DFT (r2SCAN) run on Au5In3 (space group Cmcm) finished: average Au Bader charge = -0.49 e, average In Bader charge = 0.82 e
r2SCAN+rVV10 run on PaOSBr (space group R3m) finished: electron band mass = 8.40 m_e
DFT (r2SCAN) run on tetragonal YCoRh₂B (space group No. 123) finished: partial DOS of Y 4d states at E_F per eV and Y atom = 0.051, partial DOS of Co 3d states at E_F per eV and Co atom = 0.63, partial DOS of Rh 4d states at E_F per eV and Rh atom = 0.36, partial DOS of B 2p states at E_F per eV and B atom = 0.051
DFT (r2SCAN) run on CaTa2N4 (space group Cmcm) finished: m*_h,∥c = 0.51 m_e, hole mass along the a-axis = 0.60 m_e, hole effective mass along [010] = 1.1 m_e